First-principles data

NiPS (#31) was studied in DFT-r2SCAN, where its hull distance equals 31 meV/atom, its cohesive energy of the solid equals 4.09 eV/atom, its density of states at the Fermi energy equals 0.49 per eV per atom, its band value of the electronic specific heat coefficient equals 3.48 mJ/(mol K²) and its ρ equals 4.63 g/cm³. Yb2CdPb (#225) was studied in DFT-r2SCAN, where its hull distance equals 0.0 meV/atom, its cohesive energy of the solid equals 2.57 eV/atom, its density of states at the Fermi energy equals 0.47 per eV per atom, its band value of the electronic specific heat coefficient equals 4.44 mJ/(mol K²), its ρ equals 10.12 g/cm³ and its heat of formation with spin-orbit effects included equals -0.585 eV/atom. Within DFT-r2SCAN, KBaPb4 (#216) is found to have a hull distance of 27 meV/atom, a cohesive energy of the solid of 2.80 eV/atom, a density of states at the Fermi energy of 0.58 per eV per atom, a band value of the electronic specific heat coefficient of 8.16 mJ/(mol K²), a ρ of 7.86 g/cm³ and a heat of formation with spin-orbit effects included of -0.475 eV/atom. Within DFT-r2SCAN, La2O2(SO4) (C2/c) is found to have a vibrational entropy at 50 K of 15.3 J/(mol K), a vibrational entropy at 100 K of 54.0 J/(mol K), a vibrational entropy at 200 K of 127.8 J/(mol K), a vibrational entropy at 298 K of 187.2 J/(mol K), a vibrational entropy at 600 K of 315.0 J/(mol K) and a vibrational entropy at 1000 K of 422.1 J/(mol K). La5Rh2Pd2 (#64) was studied in DFT-r2SCAN, where its hull distance equals 39 meV/atom, its cohesive energy of the solid equals 5.03 eV/atom, its density of states at the Fermi energy equals 0.50 per eV per atom, its band value of the electronic specific heat coefficient equals 10.62 mJ/(mol K²) and its ρ equals 7.90 g/cm³. AgPdRhO4 (#74) was studied in DFT-r2SCAN, where its vibrational entropy at 50 K equals 12.6 J/(mol K), its vibrational entropy at 100 K equals 38.5 J/(mol K), its vibrational entropy at 200 K equals 91.0 J/(mol K), its vibrational entropy at 298 K equals 138.6 J/(mol K), its vibrational entropy at 600 K equals 243.6 J/(mol K) and its vibrational entropy at 1000 K equals 329.0 J/(mol K). Cs3KPu2Br9 (#12) was studied in r²SCAN+rVV10, where its hull distance equals 16 meV/atom, its cohesive energy of the solid equals 3.59 eV/atom, its density of states at the Fermi energy equals 0.42 per eV per atom, its band value of the electronic specific heat coefficient equals 14.7 mJ/(mol K²), its ρ equals 4.52 g/cm³ and its heat of formation with spin-orbit effects included equals -1.953 eV/atom. MgZrP2 (#166) was studied in PET-OMAD-S (machine-learned potential), where its lowest q = 0 optical phonon frequency ν_opt (minus sign if imaginary) equals 142.0 cm⁻¹, its orientation-averaged linear thermal expansion coefficient αL(300 K) equals 11.83 ppm/°C, its Grüneisen γ(300 K) equals 1.504, its heat capacity Cp at 300 K equals 92.12 J/(mol K) and its entropy at 298.15 K equals 111.72 J/(mol K).